Calculated properties

1. Sr2ScOsO6 (P21/c): r2SCAN meta-GGA elastic constant C46 -1.7 GPa
2. Ba3ZrF10 (Cmcm): r2SCAN meta-GGA elastic constant C11 99.2 GPa, elastic constant C12 48.2 GPa, elastic constant C13 51.6 GPa, elastic constant C22 96.4 GPa, elastic constant C23 44.0 GPa, elastic constant C33 99.9 GPa
3. SrZrO3 (strontium zirconate) (Imma): r2SCAN meta-GGA elastic constant C44 81.2 GPa, elastic constant C55 67.0 GPa, elastic constant C66 77.0 GPa
4. ZnFe4F12 (C2/m): r2SCAN+U elastic constant C46 0.3 GPa